Within r²SCAN+U, α-MnMoO4-type chromium vanadate is found to have an electron effective mass of 8.40 m_e.

A neutral H interstitial in A15 W3Si in Pm-3n (32-atom cell, Si-rich) was studied in HSE06 (remark: doubtful: it includes the strain energy of another functional's geometry), where its defect formation enthalpy ΔHf equals 1.43 eV.